First-principles data

YNiP2 [Pnma] by DFT-r2SCAN -> net moment 0.10 μB per formula unit
VCoNi2 [I-4m2] by DFT-r2SCAN -> net moment 0.71 μB per formula unit